* Er₃CrS₆ (space group #58): r2SCAN meta-GGA Curie point with 4f moments omitted 40 K, molecular-field ordering temperature without the contribution of the 4f moments 102 K, Weiss temperature neglecting the 4f magnetic moments 98 K, magnon band width 35 meV, spin wave stiffness D 34 meV Å², micromagnetic exchange constant 0.21 pJ/m